DFT results

With DFT (r2SCAN), we obtain for Ca2Zn5Ga (No. 63) a R at λ = 450 nm of 58 %, a R at λ = 550 nm of 68 %, a R at λ = 633 nm of 70 % and a R at λ = 650 nm of 71 %. Calculations on Zr2Co2NiCuIn2 (No. 115) (double counting: fixed, bands: r2scan, kelvin: 600) with r2SCAN+DMFT at 600 K with a fixed double counting, paramagnetic yield a band gap of the paramagnetic state from DMFT of 0.0 eV. Calculations on Hg2ZnS3 (No. 36) with HSE06 with spin–orbit coupling yield an undoped electrical conductivity over relaxation time at 900 K of 0.0025 ×10¹⁸ per Ω m s. With DFT (r2SCAN), we obtain for NaMgCuF6 (No. 149) a lowest zone-center optical phonon frequency (negative if imaginary) of 134.4 cm-1. Calculations on Sr2VMoO6 (No. 42) with r2SCAN+U shifted to the HSE06 gap yield a static index of refraction (electronic only) of 2.85, an electronic dielectric constant of 8.14, a refractive index at a wavelength of 589 nm of 3.02, a long-wavelength birefringence of 0.282, a birefringence at 589 nm of 0.556 and an E_onset (direct absorption, α = 1/μm) of 1.45 eV. Calculations on B4PAsSb2 (R3m) (+1% uniaxial strain along [11-20]) with DFT (r2SCAN) yield a lowest zone-center optical phonon frequency (negative if imaginary) of 82.31 cm-1. Calculations on Hf4RhZn (No. 123) (+1% biaxial strain parallel to (001)) with DFT-PBEsol yield a DOS near EF (about ±0.2 eV) of 0.612 states/eV per atom, a ΔE vs. the undeformed cell of 1.929 meV/atom and an average in-plane stress (tensile positive) of 1.776 GPa. With DFT (r2SCAN), we obtain for LaCr3Sn (No. 11) a V/N of 21 Å³ per atom.